Simulation summary

compound & space group & method & remark & magnetic moment per formula unit [μB] \\
\hline
NiPd2Al2Si & P212121 & r²SCAN & - & 0.00 \\
alpha-Cr$_{2}$O$_{3}$ & - & TPSS & - & 0.00 \\
As$_{7}$InSe$_{12}$ & Pc & r²SCAN+rVV10 & - & 0.00 \\
Cl$_{5}$O$_{4}$Re$_{2}$ & P1 & rev-vdW-DF2 & - & 1.00 \\
CsNaSe & P4/nmm & r²SCAN+rVV10 & - & 0.00 \\
C54 TiGe2 & Fddd & r²SCAN+rVV10 & - & 0.00 \\
inverse Heusler Mn2CoAl & F-43m & TASK & - & 8.0 \\
CoNiPt$_{2}$ & Pmmm & LDA (VWN) & - & 3.08 \\
BeNO$_{4}$PTh & P2$_{1}$/c & r²SCAN & - & 0.00 \\
antiperovskite ClLi$_{3}$O & - & r²SCAN & - & 0.00 \\
Ba$_{2}$O$_{9}$Ra$_{2}$Ta$_{2}$ & P$\bar{3}$m1 & HSE & - & 0.00 \\
Fe$_{3}$Pt$_{2}$Si$_{2}$ & C2/m & GGA-PBEsol & another spin order may be lower & 6.05 \\